First-principles data

Nb₅Sn₂Ge [I4/mcm] by DFT (r2SCAN) => 4s orbital population per Ge atom (occupied states) 1.2, E_F-referenced center of mass of the occupied Ge 4s partial DOS -9.85 eV, 4p orbital population per Ge atom (occupied states) 2.8, E_F-referenced center of mass of the occupied Ge 4p partial DOS -4.05 eV
TlInAl₂Br₈ [R3̄] by r²SCAN+rVV10 => 6s orbital population per Tl atom (occupied states) 2.0, occupied Tl 6s band centre relative to the VBM -3.96 eV, 6p orbital population per Tl atom (occupied states) 0.6, 5s orbital population per In atom (occupied states) 2.0, occupied In 5s band centre relative to the VBM -1.99 eV, 5p orbital population per In atom (occupied states) 0.7